Computed values

[r2SCAN+SOC] As2CaS4 (P1): valence spin splitting = 23 meV, conduction spin splitting = 19 meV
[r2SCAN shifted to the HSE06 gap] InK2O12Pu3 (C2): refractive index at 589 nm (at 28° from a) = 2.18, refractive index at 589 nm (at 60° from c) = 2.39, refractive index at 589 nm (along b) = 3.02